Computed values

Ba5Sr4 intermetallic (I4/mmm); r2SCAN; Ba 5d contribution to N(EF) in states per eV per Ba atom: 0.87; Sr 4d contribution to N(EF) in states per eV per Sr atom: 0.70
K2AgSbS4 (Pnn2), Sm on Ag's site, site 2a at 0 0 0.51; r2SCAN+rVV10 with HSE06 band edges (remark: further charges may be stable); ZPL (e⁻ capture at q = +1): 1.34 eV; relaxation energy for electron capture in charge state +1: 0.69 eV; ⟨ħω⟩ (e⁻ capture, initial q = +1): 23 meV; Huang–Rhys factor (lower bound) for electron capture in the +1 charge state: 30.4; classical barrier for nonradiative electron capture in the +1 charge state: 0.15 eV; vertical emission energy for radiative electron capture by the +1 state: 0.65 eV
HfTiSi2 (P21/m); r2SCAN; D(EF): 0.23 per eV per atom
melt-quenched amorphous In0.55Zn0.39Ga0.06O1.305; r2SCAN+rVV10 (remark: a learned potential made the glass); electronic dielectric constant: 4.46; static dielectric constant ε0: 14.2
GdCuAs2 (P4/nmm), (102) surface, ending in CuAs over Gd; r2SCAN; surface energy γ: 0.9 J/m²
TlCdI3 (thallium cadmium iodide) (Pnma); r2SCAN+rVV10; stiffness matrix element C11: 25.9 GPa; stiffness matrix element C12: 18.3 GPa; stiffness matrix element C13: 18.0 GPa; stiffness matrix element C22: 37.1 GPa; stiffness matrix element C23: 17.9 GPa; stiffness matrix element C33: 36.5 GPa
Ba3SrO4 (barium strontium oxide) (Cmmm), strontium-on-barium antisite defect, Wyck. 4f, x/a = 0.25, y/b = 0.25, z/c = 0.5; r2SCAN with HSE06 band edges (remark: Its formation energy is below zero at every Fermi level, so either the crystal takes up this defect in bulk, or a competing phase that would limit it isn't listed); (0/+) thermodynamic transition level above the valence band edge: 0.05 eV; donor ionization energy (0/+): 3.35 eV
zircon DyVO4; revTPSS; length of lattice vector a: 7.154 Å; c-axis length: 6.276 Å; vs expt.: a = 7.143, c = 6.313 Å (zircon)
NaBiF4 (sodium bismuth fluoride) (I41/amd); HSE12s (remark: doubtful); harmonic average of the effective mass of holes over crystal directions: 3.295 m0
Ti2MoZn intermetallic (P4/mmm); r2SCAN; number of electrons in occupied 3d states per Ti atom: 3.0; barycentre of the filled part of the Ti 3d band referenced to the Fermi energy: -1.45 eV; number of electrons in occupied 4d states per Mo atom: 5.7; barycentre of the filled part of the Mo 4d band referenced to the Fermi energy: -1.66 eV; number of electrons in occupied 3d states per Zn atom: 9.9; barycentre of the filled part of the Zn 3d band referenced to the Fermi energy: -7.19 eV
A15 Fe, (001)-plane biaxial strain: +2.4%; optB86b-vdW; electronic DOS in a window of about ±0.2 eV centered on the Fermi energy: 1.160 states/eV per atom; spin polarization P close to the Fermi level: -24.46 %; largest atomic spin magnetic moment: 2.447 μ_B; vs expt.: unstrained Fe (γ, Fm-3m): ordered moment 0.7 μB (for Fe, neutron diffraction)
La2RuCu3Ga4 intermetallic (P-4m2); r2SCAN; calculated band-gap energy: 0.0 eV
LaZrP2 (lanthanum zirconium phosphide) (R-3m); r2SCAN; crystal density: 5.402 g/cm3; mean NN distance: 2.765 Å; length of lattice vector a: 3.952 Å; c-axis length: 19.91 Å; average distance between La and its 6 nearest neighbours: 2.948 Å
Cu2Mg11O13 (C2/m); r2SCAN; per-axis rms displacement of Cu atoms from equilibrium at 298 K: 0.066 Å; per-axis rms displacement of Mg atoms from equilibrium at 298 K: 0.065 Å; per-axis rms displacement of O atoms from equilibrium at 298 K: 0.066 Å
Li2CdZnP2 (lithium cadmium zinc phosphide) (R3m); PBEsol; calculated direct gap Eg,dir: 0.976 eV
Mg14MnSn intermetallic (Amm2); r2SCAN; electric field gradient (EFG) Vzz at manganese nuclei: 1.60 ×10²¹ V/m²; EFG asymmetry (Mn): 0.00; Mn quadrupolar coupling magnitude: 12.7 MHz; Mn NQR frequency ν_NQR (highest line): 3.82 MHz; electric field gradient (EFG) Vzz at tin nuclei: 2.76 ×10²¹ V/m²; EFG asymmetry (Sn): 0.45